First-principles data

formula; symmetry; functional; calculated Eg [eV]
Cd₄TeSe₃; P4̄3m; PBE; 0.4
barium hexafluoronickelate(IV) (BaNiF₆); R3̄m; HSE06; 4.1